First-principles data

At the r²SCAN+rVV10 level, amorphous 60Al2O3·40BaO (remark: a learned potential made the glass) shows a density of 3.798 g/cm³, a Young's modulus of 83.121 GPa, a mean coordination of the cations of 5.074, a mean bond length of 2.184 Å and a formation energy of -3.247 eV/atom.
At the r2SCAN level, Fe4Ni15As in C2/m shows a density of 8.94 g/cm³, an energy above competing phases of 20 meV/atom, a cohesive energy of 4.69 eV/atom and a states at Fermi level of 0.63 per eV per atom.
At the r²SCAN+rVV10 level, LiMg2AlO4 in Cmmm shows a density of 3.52 g/cm³, an energy above competing phases of 12 meV/atom and a cohesive energy of 5.56 eV/atom.
Experiment gives WO2 (P21/c) a density of 10.8 g/cm³. At the r²SCAN+U level, monoclinic WO2 in P21/c shows a density of 10.46 g/cm³.
According to r2SCAN, LaFe2Si2 in I4/mmm has a density of 5.94 g/cm³.
According to r2SCAN, CaAs2O6 in P-31m has a density of 4.58 g/cm³, an energy above competing phases of -79 meV/atom and a cohesive energy of 4.67 eV/atom.
At the r2SCAN level, Y2Mn2O7 in Fd-3m shows a density of 5.47 g/cm³, an energy above competing phases of -79 meV/atom and a cohesive energy of 6.08 eV/atom.
According to PBEsol, Cr3Fe in P63/mmc has a density of 7.995 g/cm³, a mean distance to the nearest neighbour of 2.465 Å, a lattice constant a of 4.970 Å, a lattice constant c of 4.114 Å and a mean distance from the Cr site to its 12 nearest neighbours of 2.498 Å.
At the r²SCAN+rVV10 level, a-Si0.76Ca0.24O1.324N0.291 (remark: a learned potential made the glass) shows a density of 2.70 g/cm³.
According to r2SCAN, MgZn5Ga2 in Immm has a density of 6.10 g/cm³.
Experimentally, BAs (zincblende, F-43m) has a density of 5.22 g/cm³ (300 K). According to r2SCAN, wurtzite boron monoarsenide has a density of 5.21 g/cm³ and a cohesive energy of 4.62 eV/atom.
According to r²SCAN+rVV10, MnPt2AsF3 in P-1 has a density of 8.46 g/cm³.
At the r2SCAN level, SrZnP in Pnma shows a density of 4.17 g/cm³.
At the r²SCAN+rVV10 level, a-Si21Te49Se30 (remark: a learned potential made the glass) shows a density of 4.48 g/cm³.
According to r²SCAN+rVV10, a-Ge9Te71S20 (remark: a learned potential made the glass; the alloy has partly unmixed) has a density of 5.10 g/cm³.
Experiment gives Ag2SiS3 (monoclinic, P21/c) a density of 4.3988 g/cm³ (calculated from X-ray cell). At the r2SCAN level, Ag2SiS3 in C2/c shows a density of 4.40 g/cm³.